Simulation summary

WGeTa [#107] by DFT (PBEsol) → density ρ 15.21 g cm⁻³, average nearest-neighbor distance 2.742 Å, a-axis lattice constant 3.334 Å, c-axis length 8.594 Å, ⟨d⟩ from the Ta site to its 10 NNs 2.786 Å
BaInSn [P3m1] by DFT (r2SCAN) → density ρ 5.77 g cm⁻³, signed distance to the hull of all other phases (positive above) 29 meV per atom, E_coh 3.24 eV atom⁻¹, density of states at the Fermi level 0.42 per eV per atom